Computed values

Calculations on Mn$_{4}$NiPd$_{5}$ in C2/m with r²SCAN yield an average QTAIM charge of Mn of 0.81 e, an average QTAIM charge of Ni of -0.19 e and an average QTAIM charge of Pd of -0.61 e.

With r2SCAN+rVV10, we obtain for Tl3CrPu2Se6 in C2/m an average QTAIM charge of Tl of 0.55 e, an average QTAIM charge of Cr of 1.28 e, an average QTAIM charge of Pu of 1.70 e and an average QTAIM charge of Se of -1.05 e.

Calculations on beryllium sulphide (BeS) in P4$_{2}$/mnm with r²SCAN yield an average QTAIM charge of Be of 1.68 e and an average QTAIM charge of S of -1.68 e.

Calculations on C$_{18}$H$_{14}$F$_{4}$I$_{2}$N$_{4}$ in C2/m with r2SCAN+rVV10 yield an average QTAIM charge of C of 0.36 e, an average QTAIM charge of H of 0.05 e, an average QTAIM charge of N of -1.27 e, an average QTAIM charge of I of 0.32 e and an average QTAIM charge of F of -0.69 e.

With r2SCAN+rVV10, we obtain for C$_{6}$H$_{5}$IN$_{2}$O$_{2}$ in P-1 an average QTAIM charge of C of 0.09 e, an average QTAIM charge of H of 0.24 e, an average QTAIM charge of O of -0.52 e, an average QTAIM charge of N of -0.45 e and an average QTAIM charge of I of 0.18 e.

Calculations on Sr6Si2Bi in Immm with r²SCAN yield an average QTAIM charge of Sr of 1.15 e, an average QTAIM charge of Si of -1.88 e and an average QTAIM charge of Bi of -2.13 e.

Calculations on BaAg$_{2}$Ga$_{2}$ in P4/nmm with r²SCAN yield an average QTAIM charge of Ba of 1.28 e, an average QTAIM charge of Ag of -0.58 e and an average QTAIM charge of Ga of -0.06 e.

With r²SCAN, we obtain for YAu$_{5}$ in Cm an average QTAIM charge of Y of 1.90 e and an average QTAIM charge of Au of -0.38 e.